Measured properties

| formula | unit-cell volume [Å³], experimental |
|---|---|
| ScAsO4 (zircon type, I41/amd, Z = 4) | 276 |